- orthorhombic Zr₂S (Pnnm, #58): DFT (PBEsol) phonon energy ħω below which 50% of the resistivity ρ(77 K) arises 17 meV
- orthorhombic Sb₂Te (Cmcm, #63): PBEsol + SOC phonon energy ħω below which 50% of the resistivity ρ(77 K) arises 9.5 meV